Simulation summary

In3GaTe2Se2 (Cm) was studied in PET-OMat-S+D3(BJ) (machine-learned potential), where its cell volume equals 501.4 Å³ and its number of formula units Z equals 2.
PdBe3B (R3m) was studied in DFT (r2SCAN), where its cell volume (hexagonal axes) equals 147.4 Å³ and its number of atoms in the cell equals 15.
CaCoCrVSe6 (P-1) was studied in DFT (r2SCAN), where its cell volume (Z = 8) equals 1712 Å³.
Within DFT-PBEsol, Zn5S4Se (R3m) is found to have a cell volume (hexagonal axes) of 596.2 Å³ and a number of formula units Z of 3.
SrCaPtAl (R3m) was studied in r²SCAN+SOC, where its cell volume (hexagonal axes) equals 379.9 Å³ and its number of atoms in the cell equals 12.
InSc5N6 (P-6m2) was studied in MACE-MPA-0 (machine-learned potential), where its cell volume equals 163.7 Å³ and its number of atoms in the cell equals 12.
Ge2Sb2Te5 (Cm) was studied in PET-OMAD-S (machine-learned potential), where its cell volume (Z = 2) equals 537.2 Å³ and its volume per atom equals 29.85 Å³.
CaCuSi2 (P63/mmc) was studied in DFT (r2SCAN), where its cell volume (8 atoms) equals 146.5 Å³.
Within DFT-PBEsol, ZnIn2TiO6 (R3) is found to have a cell volume (hexagonal axes) of 345.2 Å³ and a number of formula units Z of 3.
Within DFT-PBEsol, Fe4Co3Ni (Cmmm) is found to have a cell volume of 177.2 Å³ and a number of formula units Z of 2.
ZrTiSi2 (Pmn21) was studied in DFT-PBEsol, where its cell volume (8 atoms) equals 127.4 Å³.
Bi2Fe4O9 (Pbam) was studied in r²SCAN+U, where its cell volume (30 atoms) equals 410.4 Å³.
gray tin (Sn) was studied in PET-OMat-S (machine-learned potential), where its cell volume equals 294.6 Å³, its number of atoms in the cell equals 8 and its volume per atom equals 36.83 Å³.
YAuGe (P63mc) was studied in PET-OMat-S (machine-learned potential), where its cell volume (Z = 2) equals 127.3 Å³.
TiCl3 (C2/m) was studied in r²SCAN+U+rVV10, where its cell volume (Z = 4) equals 387.4 Å³ and its volume per atom equals 24.21 Å³.
Within r²SCAN+rVV10, LuZrFeGe2 (C2/m) is found to have a cell volume (20 atoms) of 347.0 Å³ and a volume per atom of 17.35 Å³.
La3Si4 (Immm) was studied in DFT (r2SCAN), where its cell volume (Z = 2) equals 335.7 Å³ and its volume per atom equals 23.98 Å³.
Within DFT (r2SCAN), Na3LiH4 (Pm-3m) is found to have a cell volume (8 atoms) of 100.4 Å³.
Within r²SCAN+rVV10, Ba2In2Bi3 (C2/m) is found to have a cell volume of 1051 Å³ and a number of atoms in the cell of 28.
w-BN (P63mc) was studied in DFT-PBEsol, where its cell volume (4 atoms) equals 23.50 Å³.
PdPtS2 (Pmmm) was studied in r²SCAN+rVV10, where its cell volume equals 74.16 Å³ and its number of atoms in the cell equals 4.
LiCa4B3N6 (Im-3m) was studied in DFT (r2SCAN), where its cell volume equals 355.6 Å³ and its number of formula units Z equals 2.
Ta2W4C3N3 (P3m1) was studied in TM, where its cell volume equals 126.8 Å³ and its number of atoms in the cell equals 12.
La2MgTiO6 (P21/c) was studied in DFT (r2SCAN), where its cell volume (Z = 2) equals 244.2 Å³.